At the r²SCAN+U level, cubic F6 Fe1 Fr2 Tl1 (Fm-3m, No. 225) shows a volume of the unit cell of 805.6 Å³ and a number of formula units Z of 4.
At the PET-OMat-S (machine-learned potential) level, hexagonal titanium monoarsenide (P6$_{3}$/mmc, No. 194) shows a conventional cell volume of 139.6 Å³, a number of atoms in the cell of 8 and a volume per atom of 17.46 Å³.
At the r2SCAN level, rhombohedral As2 Ni4 Y1 (R-3m, No. 166) shows a conventional cell volume (hexagonal axes) of 299.0 Å³ and a number of formula units Z of 3.
At the HSE06 level, orthorhombic Ca4 Mg1 Te5 (Immm, No. 71) shows a cell volume V of 623.8 Å³ and a number of atoms in the cell of 20.
According to PET-OMat-S (machine-learned potential), hexagonal N2 Nb1 Ti1 (P-6m2, No. 187) has a unit cell volume (Z = 1) of 41.96 Å³ and a volume per atom of 10.49 Å³.
According to LDA, OsO4 (C2/c) has a volume of the conventional unit cell (Z = 4) of 279.4 Å³ and a volume per atom of 13.97 Å³.
According to r2SCAN, cubic Au1 Sb1 (Fm-3m, No. 225) has a volume of the unit cell (8 atoms) of 185.2 Å³ and a volume per atom of 23.15 Å³.
According to GFN1-xTB (tight binding), orthorhombic ordered Si$_{0.5}$Ge$_{0.5}$ (Imm2, No. 44) has a cell volume of 277.7 Å³ and a number of atoms in the cell of 12.